Crystal	Space group	System	Functional	Result
KYCu2As2	P-3m1	-	r2SCAN meta-GGA	energy above the ground-state hull 0.0 meV per atom; cohesive energy 3.89 eV atom⁻¹; D(E_F) 0.15 per eV per atom; bare electronic specific heat coefficient γ 2.22 mJ/(mol K²); ρ 5.16 g/cc
Pd2Te3	P-3m1	-	r2SCAN+rVV10	energy above the ground-state hull 13 meV per atom; cohesive energy 3.63 eV atom⁻¹; D(E_F) 0.51 per eV per atom; bare electronic specific heat coefficient γ 6.00 mJ/(mol K²); ρ 8.52 g/cc; energy of formation including the spin-orbit interaction -0.338 eV atom⁻¹
MoCo2	Cmcm	(001)-oriented surface, thickness t = 6.1 Å	PBEsol+DMFT	electronic specific heat coefficient C_el/T 17.904 mJ/(mol K²)
Sr12Au6Al	Im-3	-	r2SCAN meta-GGA	energy above the ground-state hull 67 meV per atom; cohesive energy 2.92 eV atom⁻¹; D(E_F) 0.80 per eV per atom; bare electronic specific heat coefficient γ 35.9 mJ/(mol K²); ρ 5.48 g/cc; energy of formation including the spin-orbit interaction -0.515 eV atom⁻¹